When GdHgRbSe3 (Cmcm) is calculated with r2SCAN+rVV10 shifted to the HSE06 gap, the refractive index na at 589 nm is 2.73, the real part of the refractive index for E ∥ b at 589 nm is 2.55 and the refractive index n in the crystallographic c direction at λ = 589 nm is 2.81.
We ran r2SCAN+rVV10 on AuBr (P42/ncm) and found that its Au phonon band center is 77 1/cm and its Br phonon band center is 122 1/cm.
When Ag2CuIn (P4/mmm) is calculated with HSE03, the lowest zone-centre optic mode frequency (negative when imaginary) is 82.07 1/cm.
We ran r2SCAN+U on F7KMn2Rb2 (I4/mmm) and found that its linear pressure coefficient of Eg is 17.9 meV/GPa, its computed hydrostatic deformation potential of the gap (dE_g/dlnV) is -0.92 eV, its computed rate of change of the minimum vertical gap with the natural logarithm of volume is -0.91 eV, its logarithmic derivative of the magnetic moment with respect to volume is 0.05 and its K is 51.7 GPa.
When the point defect In_Ta in B-O5Ta2 (C2/c) is calculated with DD-RSH-CAM (remark: further charges may be stable), the transition level ε(0/−1) measured down from the CBM is 4.41 eV, the transition level ε(−1/−2) measured from the VBM is 2.24 eV and the transition level ε(−1/−2) measured down from the CBM is 3.47 eV.
When tetragonal S2Si (I-42d) (+0.75% uniaxial strain along [110]) is calculated with TASK, the computed direct band gap is 4.491 eV.
When Fe3MnB2 (Fmm2) is calculated with SevenNet-l3i5 (machine-learned potential), the V/N is 9.0 Å3/atom.
When In3Ni2Sc3 (P-62m) is calculated with G0W0 from r2SCAN, the excited-electron lifetime at 2 eV from one-shot GW is 6.8 fs, the electron IMFP at 2 eV (G0W0) is 1.1 nm, the electron IMFP at 5 eV (G0W0) is 0.5 nm, the G0W0 hole lifetime at 2 eV is 5.7 fs and the G0W0 hole inelastic mean free path at 2 eV is 0.6 nm.